r²SCAN run on Sr3Pd4Ge4 in I-43m finished: mean Bader charge (Sr) = 1.38 e, mean Bader charge (Pd) = -0.73 e, mean Bader charge (Ge) = -0.30 e
r²SCAN run on AlPd6Mg in P4/mmm finished: mean Bader charge (Mg) = 1.62 e, mean Bader charge (Pd) = -0.56 e, mean Bader charge (Al) = 1.75 e
r²SCAN+rVV10 run on ordered SnTe0.25S0.75 in Pmn21 finished: mean Bader charge (Sn) = 0.94 e, mean Bader charge (Te) = -0.69 e, mean Bader charge (S) = -1.03 e
r²SCAN run on GaNiSr in P4/nmm finished: mean Bader charge (Sr) = 1.25 e, mean Bader charge (Ni) = -0.57 e, mean Bader charge (Ga) = -0.68 e
r²SCAN run on Y2ErNa3S6 in C2/m finished: mean Bader charge (Na) = 0.87 e, mean Bader charge (Er) = 1.98 e, mean Bader charge (Y) = 2.03 e, mean Bader charge (S) = -1.44 e
r²SCAN run on Cr5B6 in Cmmm finished: mean Bader charge (Cr) = 0.90 e, mean Bader charge (B) = -0.75 e
r²SCAN run on Al2PdCr in P4/mmm finished: mean Bader charge (Cr) = -0.28 e, mean Bader charge (Pd) = -1.94 e, mean Bader charge (Al) = 1.11 e
r²SCAN run on PtTlLiF6 in P-31c finished: mean Bader charge (Li) = 0.92 e, mean Bader charge (Tl) = 0.95 e, mean Bader charge (Pt) = 2.01 e, mean Bader charge (F) = -0.65 e